First-principles data

Ba₃Ce₂ThBi₆ in #12 by r2SCAN+rVV10 → mean Bader atomic volume of barium 30.5 Å³, mean Bader atomic volume of cerium 24.1 Å³, mean Bader atomic volume of thorium 27.1 Å³, mean Bader atomic volume of bismuth 50.1 Å³
YRuGa₃ in #221 by r2SCAN → mean Bader atomic volume of yttrium 14.7 Å³, mean Bader atomic volume of ruthenium 20.1 Å³, mean Bader atomic volume of gallium 17.3 Å³
CsLiPaTe₃ in #11 by r2SCAN+rVV10 → mean Bader atomic volume of cesium 40.2 Å³, mean Bader atomic volume of lithium 3.9 Å³, mean Bader atomic volume of protactinium 23.6 Å³, mean Bader atomic volume of tellurium 51.7 Å³
calcite-type aluminum orthoborate in #167 by r2SCAN → mean Bader atomic volume of aluminum 3.3 Å³, mean Bader atomic volume of boron 1.4 Å³, mean Bader atomic volume of oxygen 11.7 Å³
Sc₃Rh₂Al in #123 by r2SCAN → mean Bader atomic volume of scandium 10.8 Å³, mean Bader atomic volume of rhodium 24.3 Å³, mean Bader atomic volume of aluminum 23.9 Å³
NiPt₃B in #166 by r2SCAN → mean Bader atomic volume of nickel 12.3 Å³, mean Bader atomic volume of platinum 16.9 Å³, mean Bader atomic volume of boron 5.6 Å³
ScIn₅ in #65 by r2SCAN → mean Bader atomic volume of scandium 13.6 Å³, mean Bader atomic volume of indium 26.0 Å³
Ca3YTi4O12 in Pm by r2SCAN+U → mean Bader atomic volume of calcium 11.3 Å³, mean Bader atomic volume of yttrium 12.1 Å³, mean Bader atomic volume of titanium 6.9 Å³, mean Bader atomic volume of oxygen 12.6 Å³
TmCoC in P42/mmc by r2SCAN → mean Bader atomic volume of thulium 14.2 Å³, mean Bader atomic volume of cobalt 16.2 Å³, mean Bader atomic volume of carbon 13.2 Å³
Ni₂Zn in #10 by r2SCAN → mean Bader atomic volume of nickel 11.4 Å³, mean Bader atomic volume of zinc 10.8 Å³
Pt4In in I4/m by r2SCAN → mean Bader atomic volume of platinum 16.9 Å³, mean Bader atomic volume of indium 12.9 Å³
EuYF₅ in #15 by r2SCAN → mean Bader atomic volume of europium 17.9 Å³, mean Bader atomic volume of yttrium 11.5 Å³, mean Bader atomic volume of fluorine 13.2 Å³
Y₂IrGa₈ in #123 by r2SCAN → mean Bader atomic volume of yttrium 15.1 Å³, mean Bader atomic volume of iridium 22.6 Å³, mean Bader atomic volume of gallium 18.8 Å³
C₁₇H₁₀Br₂O₄S in #2 by r2SCAN+rVV10 → mean Bader atomic volume of carbon 10.5 Å³, mean Bader atomic volume of hydrogen 6.2 Å³, mean Bader atomic volume of oxygen 16.8 Å³, mean Bader atomic volume of sulfur 6.9 Å³, mean Bader atomic volume of bromine 34.7 Å³
TaMoIr₆ in #187 by r2SCAN → mean Bader atomic volume of tantalum 11.1 Å³, mean Bader atomic volume of molybdenum 11.7 Å³, mean Bader atomic volume of iridium 15.7 Å³
Ba₂SrNpO₆ in #14 by r2SCAN+U → mean Bader atomic volume of barium 24.5 Å³, mean Bader atomic volume of strontium 16.2 Å³, mean Bader atomic volume of neptunium 13.8 Å³, mean Bader atomic volume of oxygen 15.5 Å³
RbLiSO₃·2H₂O in #8 by r2SCAN → mean Bader atomic volume of rubidium 27.5 Å³, mean Bader atomic volume of lithium 3.0 Å³, mean Bader atomic volume of hydrogen 1.8 Å³, mean Bader atomic volume of sulfur 13.7 Å³, mean Bader atomic volume of oxygen 18.0 Å³
Ca2Au5Ga3 in P-4m2 by r2SCAN → mean Bader atomic volume of calcium 14.3 Å³, mean Bader atomic volume of gold 24.4 Å³, mean Bader atomic volume of gallium 18.1 Å³
beryllium aluminate in #62 by r2SCAN → mean Bader atomic volume of beryllium 1.3 Å³, mean Bader atomic volume of aluminum 3.2 Å³, mean Bader atomic volume of oxygen 12.3 Å³
ScRu₂RhC in #123 by r2SCAN → mean Bader atomic volume of scandium 9.9 Å³, mean Bader atomic volume of ruthenium 16.5 Å³, mean Bader atomic volume of rhodium 16.4 Å³, mean Bader atomic volume of carbon 7.4 Å³
Zr₂BS in #166 by r2SCAN → mean Bader atomic volume of zirconium 13.3 Å³, mean Bader atomic volume of boron 17.2 Å³, mean Bader atomic volume of sulfur 22.0 Å³
C6H4N2O7U in P212121 by r2SCAN+rVV10 → mean Bader atomic volume of uranium 14.8 Å³, mean Bader atomic volume of carbon 7.4 Å³, mean Bader atomic volume of oxygen 17.0 Å³, mean Bader atomic volume of nitrogen 13.4 Å³, mean Bader atomic volume of hydrogen 3.5 Å³
TiTaMnFe in #99 by r2SCAN → mean Bader atomic volume of titanium 9.8 Å³, mean Bader atomic volume of tantalum 14.3 Å³, mean Bader atomic volume of manganese 14.7 Å³, mean Bader atomic volume of iron 15.3 Å³
O3-type NaCrS2 in R-3m by r2SCAN → mean Bader atomic volume of sodium 8.9 Å³, mean Bader atomic volume of chromium 9.8 Å³, mean Bader atomic volume of sulfur 26.4 Å³
C₁₆H₃₀N₄O₂S₂ in #2 by r2SCAN+rVV10 → mean Bader atomic volume of carbon 8.2 Å³, mean Bader atomic volume of hydrogen 6.2 Å³, mean Bader atomic volume of oxygen 15.9 Å³, mean Bader atomic volume of nitrogen 11.4 Å³, mean Bader atomic volume of sulfur 30.7 Å³
TiVW₂ in #71 by r2SCAN → mean Bader atomic volume of titanium 10.3 Å³, mean Bader atomic volume of vanadium 12.1 Å³, mean Bader atomic volume of tungsten 19.6 Å³
EuAuIn in #62 by r2SCAN → mean Bader atomic volume of europium 21.1 Å³, mean Bader atomic volume of gold 30.1 Å³, mean Bader atomic volume of indium 24.0 Å³
Ba₄Nb₃O₁₂ in #186 by r2SCAN → mean Bader atomic volume of barium 22.3 Å³, mean Bader atomic volume of niobium 9.1 Å³, mean Bader atomic volume of oxygen 13.9 Å³
Rb₂PbCdF₆ in #225 by r2SCAN → mean Bader atomic volume of rubidium 28.3 Å³, mean Bader atomic volume of lead 20.5 Å³, mean Bader atomic volume of cadmium 13.9 Å³, mean Bader atomic volume of fluorine 17.3 Å³
NbMoRu in #129 by r2SCAN → mean Bader atomic volume of niobium 13.4 Å³, mean Bader atomic volume of molybdenum 16.6 Å³, mean Bader atomic volume of ruthenium 17.7 Å³
BaCoIrAs2 in I-4m2 by r2SCAN → mean Bader atomic volume of barium 26.2 Å³, mean Bader atomic volume of cobalt 13.0 Å³, mean Bader atomic volume of iridium 21.4 Å³, mean Bader atomic volume of arsenic 22.2 Å³
TiW in #59 by r2SCAN → mean Bader atomic volume of titanium 12.2 Å³, mean Bader atomic volume of tungsten 20.3 Å³